trigonal Ga2Al4P5As (P3m1) was studied in evGW@r2SCAN, where its theoretical lowest direct bandgap equals 2.946 eV.
Within r²SCAN, rhombohedral V2RhC (R3m) is found to have an ε1 at 633 nm of -9.9 and an ε″(633 nm) of 32.
hcp Li (P63/mmc) was studied in r²SCAN, where its main component Vzz of the EFG tensor at Li equals 0.00 ×10²¹ V/m².
Within r²SCAN, the (10-10) surface of V3Mo2Cr4 (P-3m1) (10.8 Å film) is found to have a mean distance to the closest neighbouring atom of 2.438 Å, a z_max − z_min of the slab's atomic positions of 9.435 Å and a minimum distance between any two atoms of 2.326 Å.
Within r²SCAN, hexagonal YFeO3 (P63cm) is found to have a mean local plus induced spin moment per Fe atom of 4.75 μ_B.
Within HSE, the (10-11) surface plane of ilmenite-type CuVO3 (R-3) (top layer O, then Cu, from the bulk band edges) is found to have a CBM depth below vacuum of 4.62 eV.
MoPt2-type VPt2 (at 600 kelvin) was studied in r²SCAN, where its 3rd-order/2nd-order force ratio in percent for thermal displacements with classical statistics equals 22, its percent of heat-carrying phonon scattering due to four-phonon processes equals 15 and its percentage of κ_lat carried by phonon coherences equals 2.
Within r2SCAN with HSE06 band edges, a gallium-for-germanium substitution in KTP-type KGeO(PO4) (site 4a: 0.13 0.5 0.56) is found to have a (1+/0) thermodynamic transition level above the valence band edge of 1.03 eV, a (1+/0) thermodynamic transition level below the conduction band edge of 4.61 eV, a (0/1-) thermodynamic transition level above the valence band edge of 1.50 eV and a (0/1-) thermodynamic transition level below the conduction band edge of 4.14 eV.